{"compound": "VFeSrF7", "space_group": "C2", "method": "PBE+U", "volume of the unit cell [Å³]": 557.2, "number of atoms in the cell": 40}
{"compound": "IrTiGe", "space_group": "F-43m", "method": "GGA-PBEsol", "volume of the conventional unit cell [Å³]": 204.7, "number of atoms in the cell": 12}
{"compound": "TiNbSr2O6", "space_group": "P4/mmm", "method": "MACE-MPA-0 (machine-learned potential)", "unit cell volume (Z = 1) [Å³]": 129.9, "volume per atom [Å³]": 12.99}
{"compound": "Fe3Mn", "space_group": "P4/mmm", "method": "GGA-PBEsol", "unit cell volume (4 atoms) [Å³]": 43.46, "volume per atom [Å³]": 10.87}
{"compound": "HBO", "space_group": "Pmmn", "method": "HSE06+D3", "unit cell volume [Å³]": 62.28, "number of atoms in the cell": 6}
{"compound": "YZn2Ga", "space_group": "Cmcm", "method": "PET-OMat-S (machine-learned potential)", "unit cell volume (Z = 4) [Å³]": 297.9}
{"compound": "ReW2TaAs", "space_group": "P4/nmm", "method": "r²SCAN", "volume of the conventional unit cell (10 atoms) [Å³]": 160.8}
{"compound": "Fe5Mn", "space_group": "P6/mmm", "method": "GGA-PBEsol", "unit cell volume (Z = 1) [Å³]": 60.22, "volume per atom [Å³]": 10.04}